Calculated properties

Compound	Symmetry	Functional	Optical reflectivity R at 450 nm [%]	Optical reflectivity R at 550 nm [%]	Optical reflectivity R at 633 nm [%]	Optical reflectivity R at 650 nm [%]
LuMgAu2	Fm-3m	r²SCAN	49	75	84	85